Calculated properties

AlGa2Hf2W (C2/m) by DFT (r2SCAN) => cell volume 205.3 Å³, number of atoms in the cell 12
N2SnSr (R-3m) by r2SCAN+rVV10 => cell volume (hexagonal axes, 12 atoms) 171.7 Å³, volume per atom 14.31 Å³
alpha-bismuth(III) arsenate by DFT (r2SCAN) => cell volume (24 atoms) 323.8 Å³
GeInSbS4 (I-4m2) by PET-OMAD-S (machine-learned potential) => cell volume 302.1 Å³, number of formula units Z 2
Hf5Rh4Ti (P4/mmm) by DFT (r2SCAN) => cell volume 175.3 Å³, number of formula units Z 1
AgAl3NiPtZr3 (P-6) by DFT-PBEsol => cell volume (Z = 1) 153.9 Å³, volume per atom 17.10 Å³
Nb3Se2 (I4/mmm) by rev-vdW-DF2 => cell volume (Z = 2) 194.8 Å³
K2Sn2O3 (I213) by DFT (r2SCAN) => cell volume 584.1 Å³, number of formula units Z 4, volume per atom 20.86 Å³